Computed values

r2SCAN+U run on Sr2VWO6 (Fm-3m) (remark: has imaginary modes) finished: wavenumber of the most imaginary phonon mode = -100 1/cm, phonon cutoff frequency = 772 1/cm
r2SCAN meta-GGA run on Ag6TeF12 (R-3) (remark: has imaginary modes) finished: wavenumber of the most imaginary phonon mode = -115 1/cm